Simulation summary

Within DFT (r2SCAN), CuCo2O4 (Cm) is found to have a Curie Weiss temperature of -143 K. CaFe(SO4)2 (C2/m) was studied in r2SCAN+U, where its Curie Weiss temperature equals -7.4 K. RaNi3V2O8(OH)2 (R-3m) was studied in r2SCAN+U (remark: Some of its fitted couplings may be false, so none of these values can be relied on), where its Curie Weiss temperature equals -5.3 K. Within r2SCAN+U, EuCuScS3 (Cmcm) is found to have a Curie Weiss temperature of 16 K. Within r2SCAN+rVV10, RbLiRhCl6 (C2) is found to have a Curie Weiss temperature of -59 K. BiVO3 (P21/c) was studied in r2SCAN+U, where its Curie Weiss temperature equals 33 K. C10H12Cl4MnN2 (P-1) was studied in r2SCAN+rVV10, where its Curie Weiss temperature equals 0.24 K. Within DFT (r2SCAN), VP4 (C2/c) is found to have a Curie Weiss temperature of -1040 K.